First-principles data

| Formula | Symmetry | Theory | Result |
|---|---|---|---|
| orthorhombic La2RhPt9 | Cmmm, #65 | DFT-r2SCAN | hull distance 0.0 meV per atom; cohesive energy of the solid 6.17 eV per atom; electronic DOS g(E_F) 0.70 per eV per atom; bare linear specific-heat coefficient γ_b 19.7 mJ/(mol K²); mass density 15.96 g/cm3; heat of formation with spin-orbit effects included -0.774 eV per atom |
| tetragonal La5Mg4Zn4 | I4/m, #87 | DFT-r2SCAN | hull distance 40 meV per atom; cohesive energy of the solid 2.72 eV per atom; electronic DOS g(E_F) 0.78 per eV per atom; bare linear specific-heat coefficient γ_b 23.8 mJ/(mol K²); mass density 5.10 g/cm3 |
| Ti3Ni2Al | Pmc21 | DFT-r2SCAN | hull distance 87 meV per atom; cohesive energy of the solid 4.85 eV per atom; electronic DOS g(E_F) 0.59 per eV per atom; bare linear specific-heat coefficient γ_b 8.28 mJ/(mol K²); mass density 5.50 g/cm3 |
| tetragonal Fe4Ir5Ga | P4/mmm, #123 | DFT-r2SCAN | hull distance 14 meV per atom; cohesive energy of the solid 5.96 eV per atom; electronic DOS g(E_F) 0.25 per eV per atom; bare linear specific-heat coefficient γ_b 6.0 mJ/(mol K²); mass density 15.46 g/cm3; heat of formation with spin-orbit effects included -0.231 eV per atom |
| Hf5Mn7 | P-3m1 | DFT-r2SCAN | hull distance 52 meV per atom; cohesive energy of the solid 4.65 eV per atom; electronic DOS g(E_F) 0.88 per eV per atom; bare linear specific-heat coefficient γ_b 24.8 mJ/(mol K²); mass density 10.51 g/cm3; heat of formation with spin-orbit effects included -0.119 eV per atom |
| tetragonal Nb9WO25 | P4/n, #85 | r²SCAN+U | hull distance 0.0 meV per atom; electronic DOS g(E_F) 0.14 per eV per atom; bare linear specific-heat coefficient γ_b 11.9 mJ/(mol K²); mass density 4.88 g/cm3; DOS at the Fermi level (SOC included) 0.14 per eV per atom |
| Ta6Ni16Si7 G phase | - | DFT-r2SCAN | hull distance 0.0 meV per atom; cohesive energy of the solid 5.97 eV per atom; electronic DOS g(E_F) 0.59 per eV per atom; bare linear specific-heat coefficient γ_b 40.3 mJ/(mol K²); mass density 10.67 g/cm3; heat of formation with spin-orbit effects included -0.627 eV per atom |
| ZrMnPt2 | I-4m2 | DFT-r2SCAN | hull distance 70 meV per atom; cohesive energy of the solid 5.98 eV per atom; electronic DOS g(E_F) 0.36 per eV per atom; bare linear specific-heat coefficient γ_b 3.36 mJ/(mol K²); mass density 13.61 g/cm3; heat of formation with spin-orbit effects included -0.895 eV per atom |
| tetragonal CaPd9In2 | P4/mmm, #123 | DFT-r2SCAN | hull distance 42 meV per atom; cohesive energy of the solid 4.13 eV per atom; electronic DOS g(E_F) 0.73 per eV per atom; bare linear specific-heat coefficient γ_b 20.5 mJ/(mol K²); mass density 10.38 g/cm3 |
| orthorhombic Mg5AuGa2 | Pbam, #55 | DFT-r2SCAN | hull distance 48 meV per atom; cohesive energy of the solid 2.46 eV per atom; electronic DOS g(E_F) 0.31 per eV per atom; bare linear specific-heat coefficient γ_b 5.92 mJ/(mol K²); mass density 4.94 g/cm3; heat of formation with spin-orbit effects included -0.260 eV per atom |
| Rb3CePa2O9 | P-3m1 | DFT-r2SCAN | hull distance 58 meV per atom; cohesive energy of the solid 6.05 eV per atom; electronic DOS g(E_F) 0.55 per eV per atom; bare linear specific-heat coefficient γ_b 19.4 mJ/(mol K²); mass density 6.57 g/cm3; heat of formation with spin-orbit effects included -3.117 eV per atom |
| monoclinic HfZrO | P2_1/c, #14 | DFT-r2SCAN | hull distance 23 meV per atom; cohesive energy of the solid 6.90 eV per atom; electronic DOS g(E_F) 0.28 per eV per atom; bare linear specific-heat coefficient γ_b 1.95 mJ/(mol K²); mass density 10.16 g/cm3; heat of formation with spin-orbit effects included -1.934 eV per atom |
| orthorhombic LaPdAl3 | Pnma, #62 | DFT-r2SCAN | hull distance 47 meV per atom; cohesive energy of the solid 4.46 eV per atom; electronic DOS g(E_F) 0.37 per eV per atom; bare linear specific-heat coefficient γ_b 4.40 mJ/(mol K²); mass density 5.37 g/cm3 |
| BaPtGeSi2 | I4mm | DFT-r2SCAN | hull distance 49 meV per atom; cohesive energy of the solid 4.85 eV per atom; electronic DOS g(E_F) 0.32 per eV per atom; bare linear specific-heat coefficient γ_b 3.80 mJ/(mol K²); mass density 7.49 g/cm3; heat of formation with spin-orbit effects included -0.653 eV per atom |
| YbRhGe | Pnma | DFT-r2SCAN | hull distance 0.0 meV per atom; cohesive energy of the solid 4.70 eV per atom; electronic DOS g(E_F) 1.06 per eV per atom; bare linear specific-heat coefficient γ_b 7.53 mJ/(mol K²); mass density 10.49 g/cm3; heat of formation with spin-orbit effects included -0.947 eV per atom |
| Sr5InAl2 | I4/mcm | DFT-r2SCAN | hull distance 23 meV per atom; cohesive energy of the solid 2.60 eV per atom; electronic DOS g(E_F) 0.60 per eV per atom; bare linear specific-heat coefficient γ_b 11.20 mJ/(mol K²); mass density 3.28 g/cm3 |
| monoclinic Mg3Rh2Ga7 | C2/c, #15 | DFT-r2SCAN | hull distance 0.0 meV per atom; cohesive energy of the solid 3.42 eV per atom; electronic DOS g(E_F) 0.30 per eV per atom; bare linear specific-heat coefficient γ_b 8.4 mJ/(mol K²); mass density 6.14 g/cm3 |
| Y3Ru2Ge7 | Cmmm | DFT-r2SCAN | hull distance 50 meV per atom; cohesive energy of the solid 4.96 eV per atom; electronic DOS g(E_F) 0.37 per eV per atom; bare linear specific-heat coefficient γ_b 10.4 mJ/(mol K²); mass density 6.94 g/cm3 |
| hexagonal Ir3Zn4 | P6_3/m, #176 | DFT-r2SCAN | hull distance 105 meV per atom; cohesive energy of the solid 4.05 eV per atom; electronic DOS g(E_F) 0.44 per eV per atom; bare linear specific-heat coefficient γ_b 7.28 mJ/(mol K²); mass density 14.33 g/cm3; heat of formation with spin-orbit effects included -0.152 eV per atom |
| monoclinic YAg4Zn | C2/m, #12 | DFT-r2SCAN | hull distance 84 meV per atom; cohesive energy of the solid 2.99 eV per atom; electronic DOS g(E_F) 0.37 per eV per atom; bare linear specific-heat coefficient γ_b 5.22 mJ/(mol K²); mass density 8.50 g/cm3 |
| Cs4La3PaS8 | R-3m | r²SCAN+rVV10 | hull distance 19 meV per atom; cohesive energy of the solid 5.02 eV per atom; electronic DOS g(E_F) 0.48 per eV per atom; bare linear specific-heat coefficient γ_b 18.2 mJ/(mol K²); mass density 4.74 g/cm3; heat of formation with spin-orbit effects included -2.065 eV per atom |
| cubic Ta4Co2C | Fd-3m, #227 | DFT-r2SCAN | hull distance 22 meV per atom; cohesive energy of the solid 7.38 eV per atom; electronic DOS g(E_F) 0.58 per eV per atom; bare linear specific-heat coefficient γ_b 9.59 mJ/(mol K²); mass density 14.43 g/cm3; heat of formation with spin-orbit effects included -0.405 eV per atom |
| MoNiPt6 | P4/mmm | DFT-r2SCAN | hull distance 13 meV per atom; cohesive energy of the solid 5.75 eV per atom; electronic DOS g(E_F) 0.90 per eV per atom; bare linear specific-heat coefficient γ_b 16.88 mJ/(mol K²); mass density 18.61 g/cm3; heat of formation with spin-orbit effects included -0.194 eV per atom |
| Ba2AgSn | Fm-3m | DFT-r2SCAN | hull distance 101 meV per atom; cohesive energy of the solid 3.06 eV per atom; electronic DOS g(E_F) 0.88 per eV per atom; bare linear specific-heat coefficient γ_b 8.32 mJ/(mol K²); mass density 5.71 g/cm3; heat of formation with spin-orbit effects included -0.511 eV per atom |
| orthorhombic Ir4Pt | Immm, #71 | DFT-r2SCAN | hull distance 45 meV per atom; cohesive energy of the solid 6.79 eV per atom; electronic DOS g(E_F) 0.98 per eV per atom; bare linear specific-heat coefficient γ_b 11.55 mJ/(mol K²); mass density 22.22 g/cm3; heat of formation with spin-orbit effects included 0.044 eV per atom |
| tetragonal Y2PdAg | P4/mmm, #123 | DFT-r2SCAN | hull distance 22 meV per atom; cohesive energy of the solid 4.40 eV per atom; electronic DOS g(E_F) 0.71 per eV per atom; bare linear specific-heat coefficient γ_b 6.72 mJ/(mol K²); mass density 7.20 g/cm3 |
| PdAu14Sb | Amm2 | DFT-r2SCAN | hull distance 52 meV per atom; cohesive energy of the solid 3.41 eV per atom; electronic DOS g(E_F) 0.34 per eV per atom; bare linear specific-heat coefficient γ_b 12.6 mJ/(mol K²); mass density 17.46 g/cm3; heat of formation with spin-orbit effects included 0.001 eV per atom |
| cubic Zr6AuGa | Pm-3, #200 | DFT-r2SCAN | hull distance 19 meV per atom; cohesive energy of the solid 5.42 eV per atom; electronic DOS g(E_F) 0.93 per eV per atom; bare linear specific-heat coefficient γ_b 17.52 mJ/(mol K²); mass density 8.15 g/cm3; heat of formation with spin-orbit effects included -0.383 eV per atom |
| orthorhombic MgPtZn2 | Pmmn, #59 | DFT-r2SCAN | hull distance 22 meV per atom; cohesive energy of the solid 3.11 eV per atom; electronic DOS g(E_F) 0.28 per eV per atom; bare linear specific-heat coefficient γ_b 2.64 mJ/(mol K²); mass density 9.78 g/cm3; heat of formation with spin-orbit effects included -0.511 eV per atom |
| monoclinic SrTiRuO6 | P2, #3 | DFT-r2SCAN | hull distance 72 meV per atom; cohesive energy of the solid 5.59 eV per atom; electronic DOS g(E_F) 0.21 per eV per atom; bare linear specific-heat coefficient γ_b 4.41 mJ/(mol K²); mass density 4.51 g/cm3 |
| tetragonal VNiPd6 | P4/mmm, #123 | DFT-r2SCAN | hull distance 29 meV per atom; cohesive energy of the solid 4.39 eV per atom; electronic DOS g(E_F) 0.91 per eV per atom; bare linear specific-heat coefficient γ_b 17.12 mJ/(mol K²); mass density 10.85 g/cm3 |
| rhombohedral LaPdPtZn | R3m, #160 | DFT-r2SCAN | hull distance 30 meV per atom; cohesive energy of the solid 4.70 eV per atom; electronic DOS g(E_F) 0.36 per eV per atom; bare linear specific-heat coefficient γ_b 3.44 mJ/(mol K²); mass density 10.21 g/cm3; heat of formation with spin-orbit effects included -0.884 eV per atom |